Simulation summary

Formula & Symmetry & Method & Reflectance (450 nm) [%] & Reflectance (550 nm) [%] & Reflectance (633 nm) [%] & Reflectance (650 nm) [%] \\
\hline
Sc$_{3}$N$_{2}$S & P6$_{3}$/mmc & DFT-r2SCAN & 20 & 20 & 33 & 36 \\